Computed values

Calculations on VRuCu2 (space group #123) with PBEsol+DMFT yield an electronic specific heat coefficient of 10.184 mJ/(mol K²).
Calculations on TaTiSi4 (space group #22) ((1+1) SL) with PBEsol+DMFT yield an electronic specific heat coefficient of 3.402 mJ/(mol K²).
With PBEsol+DMFT, we obtain for VReFe4 (space group #216) an electronic specific heat coefficient of 76.68 mJ/(mol K²).
Calculations on MoAgPt (space group #107) (using the MoRhPt cell parameters) with PBEsol+DMFT yield an electronic specific heat coefficient of 3.972 mJ/(mol K²).
With PBEsol+DMFT, we obtain for Pd2Cu3Au3 (space group #10) an electronic specific heat coefficient of 6.800 mJ/(mol K²).
Calculations on γ-FeSi2 with PBEsol+DMFT yield an electronic specific heat coefficient of 9.906 mJ/(mol K²).
With PBEsol+DMFT, we obtain for Ni5AlS2 (space group I4/mmm) an electronic specific heat coefficient of 14.648 mJ/(mol K²).
With PBEsol+DMFT, we obtain for VSSe (space group #156) (using the HfSSe cell parameters) an electronic specific heat coefficient of 27.522 mJ/(mol K²).
Calculations on Ru5Pt3 (space group #12) (using the Fe5Pt3 cell parameters) with PBEsol+DMFT yield an electronic specific heat coefficient of 20.152 mJ/(mol K²).
With PBEsol+DMFT, we obtain for Hf4Zr2CoBi2 (space group #38) an electronic specific heat coefficient of 15.525 mJ/(mol K²).
With PBEsol+DMFT, we obtain for ZrNb2MoS8 (space group #156) an electronic specific heat coefficient of 16.15 mJ/(mol K²).
With PBEsol+DMFT, we obtain for Mg8CuAuO10 (space group #83) an electronic specific heat coefficient of 26.36 mJ/(mol K²).
Calculations on Pb2HfNbO6 (space group I4/mmm) with PBEsol+DMFT yield an electronic specific heat coefficient of 17.25 mJ/(mol K²).
With PBEsol+DMFT, we obtain for C14 TiCr2 (space group P63/mmc) (-1% biaxial strain in the (0001) plane) an electronic specific heat coefficient of 5.043 mJ/(mol K²).
With PBEsol+DMFT, we obtain for TiPdCuIn (space group #216) an electronic specific heat coefficient of 5.640 mJ/(mol K²).
Calculations on Cr3B4 (space group Immm) with PBEsol+DMFT yield an electronic specific heat coefficient of 14.798 mJ/(mol K²).